Calculated properties

With PET-MAD-S 1.6 (machine-learned potential), we obtain for Sc2In (P63/mmc, no. 194) a conventional cell volume of 138.5 Å³ and a number of atoms in the cell of 6.
Calculations on BaAgPS4 (I-4, no. 82) with SevenNet-0 (machine-learned potential) yield a conventional cell volume (14 atoms) of 413.8 Å³.
Calculations on TaRhZn (P4/mmm, no. 123) with r2SCAN yield a conventional cell volume of 181.1 Å³ and a number of formula units Z of 4.
With PBEsol, we obtain for Ir5Co3 (P4/mmm, no. 123) a conventional cell volume (Z = 1) of 101.4 Å³ and a volume per atom of 12.67 Å³.
Calculations on La3Pt2CuIn3 (P-62m, no. 189) with HSE06 yield a conventional cell volume (9 atoms) of 214.5 Å³.
Calculations on rock-salt CaO (Fm-3m) with PBEsol yield a conventional cell volume (8 atoms) of 108.4 Å³ and a volume per atom of 13.55 Å³.
Calculations on Mg2InSbO6 (R3, no. 146) with HSE06 yield a conventional cell volume (hexagonal axes) of 335.4 Å³, a number of formula units Z of 3 and a volume per atom of 11.18 Å³.
With r2SCAN, we obtain for TiIn2C (P3m1) a conventional cell volume (8 atoms) of 146.4 Å³ and a volume per atom of 18.30 Å³.
Calculations on Sc3RuIn3Sn2 (P-62m, no. 189) with r2SCAN yield a conventional cell volume of 199.6 Å³ and a number of formula units Z of 1.
With r2SCAN, we obtain for HgZnSe2 (P3m1, no. 156) a conventional cell volume of 417.0 Å³ and a number of formula units Z of 4.
With PET-OMAD-S (machine-learned potential), we obtain for MgZnIn4O8 (F-43m, no. 216) a conventional cell volume of 715.3 Å³ and a number of formula units Z of 4.
Calculations on CdHg2ZnS4 (R3m, no. 160) with PET-OMat-S (machine-learned potential) yield a conventional cell volume (hexagonal axes) of 599.9 Å³ and a number of formula units Z of 3.